First-principles data

In₂P₄SnZn (I4̄2m) | HSE06 | HSE06 minimum same-k energy spacing from the lowest conduction band to the next near the conduction band minimum (up to 5 eV) 0.66 eV